Calculated properties

crystal  symmetry  system  theory  average lattice thermal conductivity at room temperature for a grain size of 20 nm (BTE, HSE06, atomic mass of one element changed) [W/m-K]
tetragonal CuAl3As2Te2  P-4m2, #115  temperature: 300, grain: 20, mass of: Te, mass: 79.0  Boltzmann equation in the hybrid HSE06, with Te's mass set to 79  3.21